- monoclinic SrCrF₅ (C2/c, #15), temperature: 300: Boltzmann equation in the hybrid HSE06 (remark: without scattering by spins) average lattice thermal conductivity at 300 K from the Boltzmann transport equation (HSE06) 2.73 W/(m K), smallest eigenvalue of the HSE06 κl tensor at 300 K 1.90 W/(m K), maximum-to-minimum directional phonon thermal conductivity ratio at 300 K from HSE06 1.7
- monoclinic GaNbO₄ (C2/m, #12), temperature: 300: Boltzmann equation in the hybrid HSE06 average lattice thermal conductivity at 300 K from the Boltzmann transport equation (HSE06) 8.97 W/(m K), smallest eigenvalue of κ_lat (HSE06, phonon BTE, T = 300 K) 7.54 W/(m K), κL,max/κL,min at 300 K (HSE06, BTE) 1.41, mean relative phonon linewidth at 300 K (BTE, HSE06) 2.47 %, off-diagonal share of the lattice thermal conductivity at 300 K in an HSE06 BTE calculation 6.02 %
- LaScP2O2N4 (C2/c), temperature: 300: Boltzmann equation in the hybrid HSE06 average lattice thermal conductivity at 300 K from the Boltzmann transport equation (HSE06) 9.51 W/(m K), smallest eigenvalue of κ_lat (HSE06, phonon BTE, T = 300 K) 5.90 W/(m K), κL,max/κL,min at 300 K (HSE06, BTE) 2.19, mean relative phonon linewidth at 300 K (BTE, HSE06) 1.06 %, off-diagonal share of the lattice thermal conductivity at 300 K in an HSE06 BTE calculation 3.97 %
- rhombohedral ScAl(BO₃)₂ (R3̄, #148), temperature: 300, grain: 20: Boltzmann equation in the hybrid HSE06 average lattice thermal conductivity at 300 K from the Boltzmann transport equation (HSE06) 20.88 W/(m K), smallest eigenvalue of κ_lat (HSE06, phonon BTE, T = 300 K) 18.97 W/(m K), κL,max/κL,min at 300 K (HSE06, BTE) 1.15, mean relative phonon linewidth at 300 K (BTE, HSE06) 0.84 %, off-diagonal share of the lattice thermal conductivity at 300 K in an HSE06 BTE calculation 1.76 %, directionally averaged HSE06 κL at 300 K with 20 nm grains 8 W/(m K)